With DFT (r2SCAN), we obtain for PbZrO4 [P21212] a unit-cell volume (Z = 2) of 153.5 Å³.
With PET-MAD-S 1.6 (machine-learned potential), we obtain for SrHfBi$_{2}$Sb$_{4}$ [No. 123] a cell volume V (8 atoms) of 224.6 Å³ and a volume per atom of 28.08 Å³.
With DFT (PBEsol), we obtain for WMn4 [I4/m] a volume of the conventional unit cell (Z = 2) of 118.1 Å³ and a volume per atom of 11.81 Å³.
With DFT (r2SCAN), we obtain for Hf$_{3}$VC$_{4}$ [No. 221] a volume of the unit cell (8 atoms) of 93.28 Å³.